Within DFT-HSE06, GeNbTe [P4/nmm, no. 129] is found to have a theoretical Eg (with SOC) of 0.00 eV.
A randomly mixed alloy of La2SnZrO7 [Fd-3m, no. 227] was studied in DFT-HSE06, where its theoretical Eg (with SOC) equals 5.37 eV and its theoretical smallest direct gap equals 5.55 eV.